First-principles data

- YMg2Zn10 [Fmmm]: r²SCAN mean Bader basin volume (Y) 17.0 Å³, mean Bader basin volume (Mg) 6.0 Å³, mean Bader basin volume (Zn) 18.3 Å³
- ordered BaMg1.5Cd0.5 [P6_3/mmc]: r²SCAN mean Bader basin volume (Ba) 33.1 Å³, mean Bader basin volume (Mg) 25.3 Å³, mean Bader basin volume (Cd) 51.5 Å³
- Rb2BiWO4(PO4) [Ibca]: r²SCAN mean Bader basin volume (Rb) 26.9 Å³, mean Bader basin volume (Bi) 16.4 Å³, mean Bader basin volume (W) 12.2 Å³, mean Bader basin volume (P) 2.8 Å³, mean Bader basin volume (O) 17.5 Å³
- VCr2 [Cmcm]: r²SCAN mean Bader basin volume (V) 11.6 Å³, mean Bader basin volume (Cr) 13.4 Å³
- LaRh6Ge3As [P-6m2]: r²SCAN mean Bader basin volume (La) 19.7 Å³, mean Bader basin volume (Rh) 16.5 Å³, mean Bader basin volume (Ge) 14.0 Å³, mean Bader basin volume (As) 13.0 Å³
- LiCuNp2O2Se2 [P-4m2]: r²SCAN mean Bader basin volume (Li) 3.3 Å³, mean Bader basin volume (Cu) 15.1 Å³, mean Bader basin volume (Np) 19.5 Å³, mean Bader basin volume (O) 12.0 Å³, mean Bader basin volume (Se) 28.4 Å³
- Ca2Mn2Zn15 [R-3m]: r²SCAN mean Bader basin volume (Ca) 14.0 Å³, mean Bader basin volume (Mn) 14.6 Å³, mean Bader basin volume (Zn) 16.3 Å³
- V4O5(AsO4)2 [P1]: r²SCAN mean Bader basin volume (V) 7.2 Å³, mean Bader basin volume (As) 7.5 Å³, mean Bader basin volume (O) 12.7 Å³
- Cs2Pd(NO3)4 [P2_1/c]: r²SCAN mean Bader basin volume (Cs) 37.0 Å³, mean Bader basin volume (Pd) 19.2 Å³, mean Bader basin volume (N) 5.9 Å³, mean Bader basin volume (O) 16.2 Å³
- V5Ru2Rh [I4/mmm]: r²SCAN mean Bader basin volume (V) 10.4 Å³, mean Bader basin volume (Ru) 18.6 Å³, mean Bader basin volume (Rh) 18.2 Å³
- CaSn(SO4)3 [R3c]: r²SCAN mean Bader basin volume (Ca) 12.6 Å³, mean Bader basin volume (Sn) 9.6 Å³, mean Bader basin volume (S) 3.5 Å³, mean Bader basin volume (O) 16.5 Å³
- SrAu2O4 [I4_1/a]: r²SCAN mean Bader basin volume (Sr) 16.4 Å³, mean Bader basin volume (Au) 16.1 Å³, mean Bader basin volume (O) 12.4 Å³
- SrRhSi2 [Cmcm]: r²SCAN mean Bader basin volume (Sr) 19.2 Å³, mean Bader basin volume (Rh) 21.6 Å³, mean Bader basin volume (Si) 19.5 Å³
- La2Ni2Ga [Cmmm]: r²SCAN mean Bader basin volume (La) 22.6 Å³, mean Bader basin volume (Ni) 18.1 Å³, mean Bader basin volume (Ga) 26.2 Å³
- V6Mn5Ir [Immm]: r²SCAN mean Bader basin volume (V) 11.3 Å³, mean Bader basin volume (Mn) 14.6 Å³, mean Bader basin volume (Ir) 22.2 Å³
- BaSbP [P2_1/m]: r2SCAN+rVV10 mean Bader basin volume (Ba) 27.6 Å³, mean Bader basin volume (Sb) 36.1 Å³, mean Bader basin volume (P) 27.8 Å³
- CrRhIr [I4mm]: r²SCAN mean Bader basin volume (Cr) 9.8 Å³, mean Bader basin volume (Rh) 14.9 Å³, mean Bader basin volume (Ir) 16.3 Å³
- K2AuBr2Cl2 [Fmmm]: r2SCAN+rVV10 mean Bader basin volume (K) 20.8 Å³, mean Bader basin volume (Au) 27.6 Å³, mean Bader basin volume (Br) 39.3 Å³, mean Bader basin volume (Cl) 31.3 Å³
- Rb2Tl2Se2S [C2/m]: r2SCAN+rVV10 mean Bader basin volume (Rb) 29.2 Å³, mean Bader basin volume (Tl) 30.9 Å³, mean Bader basin volume (Se) 39.4 Å³, mean Bader basin volume (S) 33.6 Å³
- Ba5P9 [Fdd2]: r2SCAN+rVV10 mean Bader basin volume (Ba) 27.4 Å³, mean Bader basin volume (P) 27.2 Å³
- ordered Sn0.5Ge0.25Si0.25 [I-42d]: r²SCAN mean Bader basin volume (Sn) 28.9 Å³, mean Bader basin volume (Ge) 27.9 Å³, mean Bader basin volume (Si) 26.2 Å³
- Sr4Ca4CuCo7O24 [Cm]: r2SCAN+U mean Bader basin volume (Sr) 14.6 Å³, mean Bader basin volume (Ca) 11.5 Å³, mean Bader basin volume (Cu) 7.5 Å³, mean Bader basin volume (Co) 6.7 Å³, mean Bader basin volume (O) 11.6 Å³
- Ti5RhSb2 [I4/mcm]: r²SCAN mean Bader basin volume (Ti) 12.4 Å³, mean Bader basin volume (Rh) 22.3 Å³, mean Bader basin volume (Sb) 29.4 Å³
- Hf4RhAg [P4/mmm]: r²SCAN mean Bader basin volume (Hf) 18.0 Å³, mean Bader basin volume (Rh) 22.1 Å³, mean Bader basin volume (Ag) 23.2 Å³